CaNd5In3 intermetallic (P-62m) was studied in DFT-r2SCAN (remark: 4f levels left out), where its calculated band gap equals 0.00 eV.

β-Al2TiO5 (Cmcm) (+2% uniaxial strain along [001], other dimensions held) was studied in DFT-HSE06, where its calculated band gap equals 4.77 eV.

Within DFT-r2SCAN, MnCo4Ga5 intermetallic (P4/mmm) is found to have a calculated band gap of 0.00 eV.

NaFeMoO5 (sodium iron molybdenum oxide) (P3m1) was studied in r2SCAN+U, where its calculated band gap equals 2.27 eV.